{"compound": "Li4Ba2GeSi", "space_group": "Pmm2", "method": "r²SCAN", "density of states at the Fermi energy [per eV per atom]": 0.079}
{"compound": "AgBa2TeO6", "space_group": "Fm-3m, #225", "method": "r²SCAN", "density of states at the Fermi energy [per eV per atom]": 0.28}
{"compound": "Pd8Ca3Sb", "space_group": "R3m, #160", "method": "r²SCAN", "density of states at the Fermi energy [per eV per atom]": 0.60}